## monoclinic Hf2Ni3Al9 (#15)
r²SCAN results
mean net atomic charge of Hf from Bader analysis: 1.02 e
mean net atomic charge of Ni from Bader analysis: -3.25 e
mean net atomic charge of Al from Bader analysis: 0.86 e

## tetragonal Mg2RuCu (#123), under biaxial strain of +3% in the (110) plane, other dimensions fixed
r²SCAN-L results
near-Fermi-level density of states (DOS, window half-width ≈ 0.2 eV): 0.489 states/eV per atom
mean magnitude of the group velocity on the Fermi surface: 4.191 10⁵ m/s
strain energy Es: 18.47 meV/atom
average in-plane stress (tensile positive): 6.408 GPa